First-principles data

formula & space group & case & method & remark & result \\
\hline
SrLaAuO3 & Cmcm & electrons & r²SCAN + SOC & - & 300 K Seebeck coefficient when doped to 1e+18 carriers per cubic centimeter -597 uV/K; 300 K Seebeck coefficient when doped to 1e+19 carriers per cubic centimeter -398 uV/K; 300 K Seebeck coefficient when doped to 1e+20 carriers per cubic centimeter -201 uV/K; 300 K Seebeck coefficient when doped to 1e+21 carriers per cubic centimeter -36 uV/K \\
AgCu2AsO4 & #15 & - & r²SCAN+rVV10 & - & calculated Eg 0.57 eV \\
Ba3Fe2PtO9 & P-3m1 & - & r²SCAN+U & - & cell volume per atom 13.2 Å3/atom \\
MgWRh2 & #65 & - & optB88-vdW & - & density of electronic states g(E) within roughly 0.4 eV on either side of the Fermi level 0.610 states/eV per atom \\
Ba8PtZn2 & #12 & - & r²SCAN+rVV10 & - & closest Zn–Zn contact distance 2.78 angstrom; Ba–Pt nearest-neighbor distance 3.06 angstrom; Ba–Zn nearest-neighbor distance 3.35 angstrom \\
Ti6CuSe2 & #189 & - & DFT-r2SCAN & - & small-sphere absorption in water over the 400–700 nm range 14 μm²/μm³; small-sphere absorption in water over the 700–1350 nm range 4.4 μm²/μm³ \\
Ca2CoSi2O7 & #113 & - & r²SCAN+U & - & electron effective mass 0.50 m₀ \\
Y3IrO6 & #148 & interstitial hydrogen (H_i) & r²SCAN, against HSE06's band edges & - & position of the defect's donor level below E_CBM 2.14 eV; deepest defect level measured from the nearest band edge 1.71 eV; acceptor level above the VBM 1.71 eV; formation energy of interstitial H⁺ with the Fermi level at the valence band maximum 0.26 eV \\
Zr4O5N2 & #108 & - & DFT-r2SCAN & signs depend on the cell's orientation & frequency-doubling coefficient d33 2.48 pm/V; frequency-doubling coefficient d31 1.57 pm/V \\
AgCuSbO4 & #74 & - & DFT-r2SCAN & - & average phonon frequency of the Ag atoms 93 cm-1; average phonon frequency of the Cu atoms 200 cm-1; average phonon frequency of the Sb atoms 223 cm-1; average phonon frequency of the O atoms 445 cm-1 \\
Y3AlO6 & #36 & - & DFT-r2SCAN & signs depend on the cell's orientation & clamped-ion electro-optic coefficient r23 -0.12 pm/V; clamped-ion electro-optic coefficient r33 0.33 pm/V; clamped-ion electro-optic coefficient r51 -0.21 pm/V; clamped-ion electro-optic coefficient r13 -0.21 pm/V; clamped-ion electro-optic coefficient r42 -0.12 pm/V \\
Ag2BeGeSe4 & #82 & - & DFT-r2SCAN & - & highest linear electro-optical (Pockels) coefficient 6.73 pm/V; max. electro-optic FOM (n³r) 153 pm/V; largest electro-optic n³r normalised to the permittivity along the field 14.4 pm/V \\
CsTl3Cl4 & #65 & - & r²SCAN+rVV10 shifted to the HSE06 gap & - & n(0) 1.94; high-frequency dielectric constant 3.75; 589 nm refractive index 2.00; optical anisotropy Δn in the long-wavelength limit 0.004; birefringence at 589 nm 0.005; Abbe coefficient 20 \\
Rb2Mg2InBr7 & #139 & - & r²SCAN+rVV10 & - & VBM-referenced center of mass of the occupied Br 4p partial DOS -1.49 eV \\
CdZrIrNi & F-43m & - & r²SCAN-L & - & density of electronic states g(E) within roughly 0.2 eV on either side of the Fermi level 0.652 states/eV per atom; average vF 4.300 10⁵ m/s \\
InSiSe3 & #162 & selenium vacancy (VSe) & DFT-HSE06 & - & trap level Et − Ev (2+/+) 0.45 eV; trap depth Ec − Et (2+/+) 1.18 eV; trap level Et − Ev (+/0) 0.73 eV; trap depth Ec − Et (+/0) 0.90 eV \\